{"compound": "Cd3Te2S", "space_group": "P3m1", "method": "r²SCAN + spin-orbit coupling", "remark": "The undoped crystal's own electrons and holes change the coefficient by 10 μV/K or more up to 10¹⁸ per cm³ at 600 K and up to 10¹⁹ at 900 K, and the second set's often at heavier doping and lower temperature too. Those values, of which some even have their sign reversed, hang on the gap, and on giving electrons and holes the same relaxation time. r2SCAN usually makes a gap too narrow. HSE06 gives these bands a gap of 0.70 eV", "Seebeck coefficient along a at zero doping and T = 300 K [μV K⁻¹]": -108, "Seebeck coefficient along a at zero doping and T = 600 K [μV K⁻¹]": -74, "Seebeck coefficient along a at zero doping and T = 900 K [μV K⁻¹]": -63, "Sc (undoped, 300 K) [μV K⁻¹]": -649, "Sc (undoped, 600 K) [μV K⁻¹]": -391, "Sc (undoped, 900 K) [μV K⁻¹]": -305}
{"compound": "orthorhombic HgSnS", "space_group": "Cmcm, no. 63", "method": "r²SCAN + spin-orbit coupling", "remark": "The undoped crystal's own electrons and holes change the coefficient by 10 μV/K or more up to 10²⁰ per cm³ at 300 K, up to 10²⁰ at 600 K and up to 10²⁰ at 900 K, and the second set's often at heavier doping and lower temperature too. Those values, of which some even have their sign reversed, hang on the overlap, and on giving electrons and holes the same relaxation time. r2SCAN can close a real gap. HSE06 gives these bands no gap", "Seebeck coefficient along a at zero doping and T = 300 K [μV K⁻¹]": -42, "Seebeck coefficient along a at zero doping and T = 600 K [μV K⁻¹]": -66, "Seebeck coefficient along a at zero doping and T = 900 K [μV K⁻¹]": -84, "undoped b-axis Seebeck coefficient at 300 K [μV K⁻¹]": -65, "undoped b-axis Seebeck coefficient at 600 K [μV K⁻¹]": -97, "undoped b-axis Seebeck coefficient at 900 K [μV K⁻¹]": -115}
{"compound": "orthorhombic YMgInS4", "space_group": "Imma, no. 74", "method": "r²SCAN + spin-orbit coupling", "remark": "The undoped crystal's own electrons and holes change the coefficient by 10 μV/K or more up to 10¹⁸ per cm³ at 900 K, and the second set's often at heavier doping and lower temperature too. Those values hang on the gap, and on giving electrons and holes the same relaxation time. r2SCAN usually makes a gap too narrow. HSE06 gives these bands a gap of 1.69 eV", "Seebeck coefficient at zero doping and T = 600 K [μV K⁻¹]": -701, "Seebeck coefficient at zero doping and T = 900 K [μV K⁻¹]": -466}
{"compound": "Li7Sn2", "space_group": "Cmmm", "method": "HSE06 + spin-orbit coupling", "Sc (undoped, 300 K) [μV K⁻¹]": -2, "Sc (undoped, 600 K) [μV K⁻¹]": -1, "Sc (undoped, 900 K) [μV K⁻¹]": 1}
{"compound": "orthorhombic Ba3Sb2O", "space_group": "Pbam, no. 55", "method": "r²SCAN + spin-orbit coupling", "remark": "The undoped crystal's own electrons and holes change the coefficient by 10 μV/K or more up to 10¹⁸ per cm³ at 600 K and up to 10¹⁹ at 900 K, and the second set's often at heavier doping and lower temperature too. Those values, of which some even have their sign reversed, hang on the gap, and on giving electrons and holes the same relaxation time. r2SCAN usually makes a gap too narrow. HSE06 gives these bands a gap of 0.90 eV", "undoped b-axis Seebeck coefficient at 300 K [μV K⁻¹]": -790, "undoped b-axis Seebeck coefficient at 600 K [μV K⁻¹]": -458, "undoped b-axis Seebeck coefficient at 900 K [μV K⁻¹]": -308}
{"compound": "kravtsovite (PdAg2S)", "method": "r²SCAN + spin-orbit coupling", "remark": "The undoped crystal's own electrons and holes change the coefficient by 10 μV/K or more up to 10²¹ per cm³ at 300 K, up to 10²¹ at 600 K and up to 10²¹ at 900 K, and the second set's often at heavier doping and lower temperature too. Those values, of which some even have their sign reversed, hang on the overlap, and on giving electrons and holes the same relaxation time. r2SCAN can close a real gap. HSE06 gives these bands no gap", "Seebeck coefficient at zero doping and T = 300 K [μV K⁻¹]": -1, "Seebeck coefficient at zero doping and T = 600 K [μV K⁻¹]": -3, "Seebeck coefficient at zero doping and T = 900 K [μV K⁻¹]": -7}
{"compound": "BaAg2GeS4", "space_group": "I-42m", "method": "r²SCAN + spin-orbit coupling", "Seebeck coefficient at zero doping and T = 600 K [μV K⁻¹]": -399, "Seebeck coefficient at zero doping and T = 900 K [μV K⁻¹]": -286}
{"compound": "Sn4GeTe4Se", "space_group": "R3m", "method": "r²SCAN + spin-orbit coupling", "remark": "The undoped crystal's own electrons and holes change the coefficient by 10 μV/K or more up to 10¹⁸ per cm³ at 300 K, up to 10¹⁹ at 600 K and up to 10²⁰ at 900 K, and the second set's often at heavier doping and lower temperature too. Those values, of which some even have their sign reversed, hang on the gap, and on giving electrons and holes the same relaxation time. r2SCAN usually makes a gap too narrow. HSE06 gives these bands a gap of 0.17 eV", "Seebeck coefficient along a at zero doping and T = 300 K [μV K⁻¹]": 56}
{"compound": "monoclinic Sb2Se3 (antimony(III) selenide)", "space_group": "P2_1/m, no. 11", "method": "r²SCAN + spin-orbit coupling", "remark": "The undoped crystal's own electrons and holes change the coefficient by 10 μV/K or more up to 10¹⁸ per cm³ at 600 K and up to 10¹⁹ at 900 K, and the second set's often at heavier doping and lower temperature too. Those values hang on the gap, and on giving electrons and holes the same relaxation time. r2SCAN usually makes a gap too narrow. HSE06 gives these bands a gap of 0.42 eV", "Seebeck coefficient S of the undoped material in its most conductive direction at 600 K [μV K⁻¹]": 44, "S (undoped, second-best conducting axis, 300 K) [μV K⁻¹]": 233, "S (undoped, second-best conducting axis, 600 K) [μV K⁻¹]": 165}
{"compound": "niobium trisulfide-I", "space_group": "P-1, no. 2", "method": "r²SCAN + spin-orbit coupling", "remark": "The undoped crystal's own electrons and holes change the coefficient by 10 μV/K or more up to 10¹⁹ per cm³ at 600 K and up to 10²⁰ at 900 K, and the second set's often at heavier doping and lower temperature too. Those values, of which some even have their sign reversed, hang on the gap, and on giving electrons and holes the same relaxation time. r2SCAN usually makes a gap too narrow. HSE06 gives these bands a gap of 1.09 eV", "Seebeck coefficient α without doping (third most conductive axis, T = 300 K) [μV K⁻¹]": 519, "Seebeck coefficient α without doping (third most conductive axis, T = 600 K) [μV K⁻¹]": 344, "Seebeck coefficient α without doping (third most conductive axis, T = 900 K) [μV K⁻¹]": 280}
{"compound": "Cu4In3AlSe8", "space_group": "P1", "method": "r²SCAN + spin-orbit coupling", "remark": "The undoped crystal's own electrons and holes change the coefficient by 10 μV/K or more up to 10¹⁹ per cm³ at 600 K and up to 10²⁰ at 900 K, and the second set's often at heavier doping and lower temperature too. Those values, of which some even have their sign reversed, hang on the gap, and on giving electrons and holes the same relaxation time. r2SCAN usually makes a gap too narrow. HSE06 gives these bands a gap of 1.01 eV", "Seebeck coefficient at zero doping and T = 300 K [μV K⁻¹]": -419, "Seebeck coefficient at zero doping and T = 600 K [μV K⁻¹]": -203, "Seebeck coefficient at zero doping and T = 900 K [μV K⁻¹]": -143}
{"compound": "monoclinic Ba3Ge2N2", "space_group": "P2_1/m, no. 11", "method": "HSE06 + spin-orbit coupling", "Seebeck coefficient α without doping (third most conductive axis, T = 300 K) [μV K⁻¹]": -7, "Seebeck coefficient α without doping (third most conductive axis, T = 600 K) [μV K⁻¹]": -13, "Seebeck coefficient α without doping (third most conductive axis, T = 900 K) [μV K⁻¹]": -17}
{"compound": "famatinite-type Cu3AsSe4", "method": "r²SCAN + spin-orbit coupling", "remark": "The undoped crystal's own electrons and holes change the coefficient by 10 μV/K or more up to 10²¹ per cm³ at 300 K, up to 10²¹ at 600 K and up to 10²¹ at 900 K, and the second set's often at heavier doping and lower temperature too. Those values hang on the overlap, and on giving electrons and holes the same relaxation time. r2SCAN can close a real gap. HSE06 gives these bands no gap", "Seebeck coefficient at zero doping and T = 300 K [μV K⁻¹]": 22, "Seebeck coefficient at zero doping and T = 600 K [μV K⁻¹]": 35, "Seebeck coefficient at zero doping and T = 900 K [μV K⁻¹]": 43}
{"compound": "orthorhombic Ca2Sn (dicalcium stannide)", "space_group": "Pnma, no. 62", "method": "r²SCAN + spin-orbit coupling", "remark": "The undoped crystal's own electrons and holes change the coefficient by 10 μV/K or more up to 10¹⁹ per cm³ at 600 K and up to 10²⁰ at 900 K, and the second set's often at heavier doping and lower temperature too. Those values, of which some even have their sign reversed, hang on the gap, and on giving electrons and holes the same relaxation time. r2SCAN usually makes a gap too narrow. HSE06 gives these bands a gap of 0.37 eV", "Seebeck coefficient at zero doping and T = 300 K [μV K⁻¹]": -92, "Seebeck coefficient at zero doping and T = 600 K [μV K⁻¹]": -72, "Seebeck coefficient at zero doping and T = 900 K [μV K⁻¹]": -72}
{"compound": "BaSr3Si2", "space_group": "Pmc21", "method": "r²SCAN + spin-orbit coupling", "remark": "The undoped crystal's own electrons and holes change the coefficient by 10 μV/K or more up to 10¹⁹ per cm³ at 600 K and up to 10²⁰ at 900 K, and the second set's often at heavier doping and lower temperature too. Those values, of which some even have their sign reversed, hang on the gap, and on giving electrons and holes the same relaxation time. r2SCAN usually makes a gap too narrow. HSE06 gives these bands a gap of 0.56 eV", "Seebeck coefficient along a at zero doping and T = 600 K [μV K⁻¹]": -63, "Seebeck coefficient along a at zero doping and T = 900 K [μV K⁻¹]": -116, "undoped b-axis Seebeck coefficient at 300 K [μV K⁻¹]": -365, "undoped b-axis Seebeck coefficient at 600 K [μV K⁻¹]": -253, "undoped b-axis Seebeck coefficient at 900 K [μV K⁻¹]": -213}
{"compound": "monoclinic Sn3TeSeS", "space_group": "P2_1/m, no. 11", "method": "r²SCAN + spin-orbit coupling", "remark": "The undoped crystal's own electrons and holes change the coefficient by 10 μV/K or more up to 10¹⁹ per cm³ at 600 K and up to 10¹⁹ at 900 K, and the second set's often at heavier doping and lower temperature too. Those values, of which some even have their sign reversed, hang on the gap, and on giving electrons and holes the same relaxation time. r2SCAN usually makes a gap too narrow. HSE06 gives these bands a gap of 0.54 eV", "Seebeck coefficient S of the undoped material in its most conductive direction at 300 K [μV K⁻¹]": 159, "Seebeck coefficient S of the undoped material in its most conductive direction at 600 K [μV K⁻¹]": 29, "S (undoped, second-best conducting axis, 300 K) [μV K⁻¹]": -137, "S (undoped, second-best conducting axis, 600 K) [μV K⁻¹]": -155, "S (undoped, second-best conducting axis, 900 K) [μV K⁻¹]": -154}
{"compound": "orthorhombic YIrGe2", "space_group": "Immm, no. 71", "method": "r²SCAN + spin-orbit coupling", "remark": "The undoped crystal's own electrons and holes change the coefficient by 10 μV/K or more up to 10²¹ per cm³ at 300 K, up to 10²¹ at 600 K and up to 10²¹ at 900 K, and the second set's often at heavier doping and lower temperature too. Those values, of which some even have their sign reversed, hang on the overlap, and on giving electrons and holes the same relaxation time. HSE06 gives these bands no gap", "Sc (undoped, 300 K) [μV K⁻¹]": -14, "Sc (undoped, 600 K) [μV K⁻¹]": -18, "Sc (undoped, 900 K) [μV K⁻¹]": -21}
{"compound": "Ge2Sb2Te5", "space_group": "Cm", "method": "HSE06 + spin-orbit coupling", "Seebeck coefficient S of the undoped material in its most conductive direction at 300 K [μV K⁻¹]": -66, "Seebeck coefficient S of the undoped material in its most conductive direction at 600 K [μV K⁻¹]": -91, "Seebeck coefficient S of the undoped material in its most conductive direction at 900 K [μV K⁻¹]": -97, "S (undoped, second-best conducting axis, 300 K) [μV K⁻¹]": 132, "S (undoped, second-best conducting axis, 600 K) [μV K⁻¹]": 164, "S (undoped, second-best conducting axis, 900 K) [μV K⁻¹]": 163}
{"compound": "chalcopyrite zinc tin phosphide", "method": "r²SCAN + spin-orbit coupling", "Seebeck coefficient along a at zero doping and T = 900 K [μV K⁻¹]": -270, "Sc (undoped, 900 K) [μV K⁻¹]": -229}
{"compound": "rhombohedral ordered HgTe0.8S0.2", "space_group": "R3m, no. 160", "method": "r²SCAN + spin-orbit coupling", "remark": "The undoped crystal's own electrons and holes change the coefficient by 10 μV/K or more up to 10¹⁹ per cm³ at 300 K, up to 10²⁰ at 600 K and up to 10²⁰ at 900 K, and the second set's often at heavier doping and lower temperature too. Those values, of which some even have their sign reversed, hang on the gap, and on giving electrons and holes the same relaxation time. r2SCAN usually makes a gap too narrow", "Seebeck coefficient along a at zero doping and T = 300 K [μV K⁻¹]": 25, "Seebeck coefficient along a at zero doping and T = 900 K [μV K⁻¹]": 1}
{"compound": "tetragonal Zr2Ni2InSb", "space_group": "I-42d, no. 122", "method": "HSE06 + spin-orbit coupling", "Seebeck coefficient along a at zero doping and T = 300 K [μV K⁻¹]": -365, "Seebeck coefficient along a at zero doping and T = 600 K [μV K⁻¹]": -179, "Seebeck coefficient along a at zero doping and T = 900 K [μV K⁻¹]": -143, "Sc (undoped, 300 K) [μV K⁻¹]": -448, "Sc (undoped, 600 K) [μV K⁻¹]": -357, "Sc (undoped, 900 K) [μV K⁻¹]": -294}
{"compound": "monoclinic Ba2Cu2ThS5", "space_group": "C2/m, no. 12", "method": "HSE06 + spin-orbit coupling", "Seebeck coefficient at zero doping and T = 900 K [μV K⁻¹]": -488}
{"compound": "orthorhombic ordered Hg0.5Zn0.5Te", "space_group": "Pmn2_1, no. 31", "method": "HSE06 + spin-orbit coupling", "Seebeck coefficient along a at zero doping and T = 600 K [μV K⁻¹]": -314, "Seebeck coefficient along a at zero doping and T = 900 K [μV K⁻¹]": -204, "undoped b-axis Seebeck coefficient at 600 K [μV K⁻¹]": -522, "undoped b-axis Seebeck coefficient at 900 K [μV K⁻¹]": -350, "Sc (undoped, 600 K) [μV K⁻¹]": -436, "Sc (undoped, 900 K) [μV K⁻¹]": -285}
{"compound": "tetragonal CuIn3P2Te2", "space_group": "P-4m2, no. 115", "method": "HSE06 + spin-orbit coupling", "Seebeck coefficient at zero doping and T = 600 K [μV K⁻¹]": -404, "Seebeck coefficient at zero doping and T = 900 K [μV K⁻¹]": -286}